With PET-OMat-S (machine-learned potential), we obtain for Pt3PdFe4 [P4mm] an E_f of -0.17 eV per atom.

With r²SCAN+rVV10, we obtain for dithallium sulfide (Tl2S) [P31m, no. 157] an E_f of -0.42 eV per atom. Experiment gives Tl2S (R-3) a formation enthalpy of -97.1 kJ/mol, or -0.335 eV/atom (298 K).

Calculations on Ba2GeSiP4 [P21/m, no. 11] with r²SCAN yield an E_f of -0.61 eV per atom.

Calculations on SrMg2Cd4 [I4/mmm] with r²SCAN yield an E_f of -0.26 eV per atom.

With HSE06, we obtain for tantalum monoarsenide (TaAs) [Cmcm, no. 63] (remark: doubtful: it includes the strain energy of another functional's geometry) an E_f of -0.62 eV per atom.

With MACE-MPA-0 (machine-learned potential), we obtain for PtAuAg2 intermetallic [R-3m, no. 166] ((1+1) SL) an E_f of -0.04 eV per atom.

Calculations on Zn2GaAl intermetallic [Pmma, no. 51] with MS-PBEl (remark: doubtful: it includes the strain energy of another functional's geometry) yield an E_f of 0.01 eV per atom.

With r²SCAN+rVV10, we obtain for K2SiAs2 [Ibam, no. 72] an E_f of -0.58 eV per atom.

Calculations on the lithium strontium nitride LiSrN [P42/mmc, no. 131] with r²SCAN yield an E_f of -0.61 eV per atom.

Calculations on the yttrium silicide Y5Si3 [P63/mcm, no. 193] with vdW-DF2 yield an E_f of -0.61 eV per atom.

With r²SCAN, we obtain for HgCdC4N4Se4 [I-4, no. 82] an E_f of 0.21 eV per atom.

With PBEsol, we obtain for the zirconium indium nitride Zr2In2N [R-3m, no. 166] an E_f of -0.95 eV per atom.

Calculations on Ba2GeBr6 [P21/c, no. 14] with r²SCAN+rVV10 yield an E_f of -1.88 eV per atom.

Calculations on BaPb2 intermetallic [P6/mmm, no. 191] with r²SCAN yield an E_f of -0.57 eV per atom.

With OFR2, we obtain for Ti2PtPdGa2 intermetallic [P-6m2, no. 187] an E_f of -0.75 eV per atom.

Calculations on a random solid solution of GdNixFe1−xO3 (x = 0.25) [Pnma, no. 62] with r²SCAN+U yield an E_f of -2.71 eV per atom.